r2SCAN gives LaCoGe2 (Cmmm, #65) an intraband plasma frequency of 2.58 eV, an RMS Fermi velocity of 3.72 ×10⁵ m/s, a figure of merit ρ_0λ of 31.4 ×10⁻¹⁶ Ω m², a lowest plasma frequency ω_p of 1.25 eV, a largest principal value of ω_p of 3.51 eV and an electrical resistivity times electron mean free path (ρ·λ) for transport along the best axis of 18.9 ×10⁻¹⁶ Ω m².
r2SCAN predicts that DyPdGa (Pnma) has an imaginary part of the interband dielectric function at 3 eV of 9.1 and an imaginary part of the interband dielectric function at 5 eV of 8.3.
MGGAC gives lithium thiogallate (P-4m2, #115) (remark: doubtful) a hole effective mass m_h* harmonically averaged over directions of 0.796 m₀.
PBEsol gives platinum pernitride (Pa-3, #205) (+0.75% strain applied along the [001] axis) a calculated min. direct gap of 1.747 eV.